First-principles data

| compound | symmetry | theory | result |
|---|---|---|---|
| lead sulfide PbS | Cmcm | a calculation of masses (PBEsol's bands fitted to HSE06's, with spin-orbit coupling) | assured DOS mass m_d* for electrons from HSE06 0.33 m0 |
| cubic antiperovskite Ca3PN | - | DFT-HSE06 | assured DOS mass m_d* for electrons from HSE06 0.64 m0; hole Fermi surface complexity factor (HSE06) 1.7; HSE06 density-of-states hole mass m_dh 0.64 m0; m_h* in the lightest direction (HSE06) 0.45 m0; HSE06 hole effective mass along the heaviest direction 0.45 m0; smallest HSE06-calculated vertical energy distance from the hole band to the next band near the VB edge 0.00 eV |